| compound | space group | system | functional | result |
|---|---|---|---|---|
| Ti2HfB6 | P6/mmm | element: Hf | r2SCAN+rVV10, harmonic | ratio of the lowest phonon gap's upper edge to its lower (1 if there is no gap) by r2SCAN 1.24; zero-point energy by r2SCAN 98.9 meV per atom; vibrational entropy at 298 K by r2SCAN 96.3 J/(mol K); mean frequency of Hf's vibrations by r2SCAN 178 cm⁻¹; mean force constant of Hf by r2SCAN 365 N/m; root-mean-square displacement of Hf along one axis at 0 K by r2SCAN 0.0238 Å |
| TcMo2B2 | P4/mbm | - | r2SCAN, harmonic | ratio of the lowest phonon gap's upper edge to its lower (1 if there is no gap) by r2SCAN 1.65; zero-point energy by r2SCAN 59.8 meV per atom; vibrational entropy at 298 K by r2SCAN 104.0 J/(mol K) |
| AuZr2C | P63/mmc | - | r2SCAN, harmonic | ratio of the lowest phonon gap's upper edge to its lower (1 if there is no gap) by r2SCAN 1.88; zero-point energy by r2SCAN 43.2 meV per atom; vibrational entropy at 298 K by r2SCAN 124.0 J/(mol K) |
| BeTiGe | P63/mmc | - | r2SCAN, harmonic | ratio of the lowest phonon gap's upper edge to its lower (1 if there is no gap) by r2SCAN 1.96; zero-point energy by r2SCAN 58.3 meV per atom; vibrational entropy at 298 K by r2SCAN 64.8 J/(mol K) |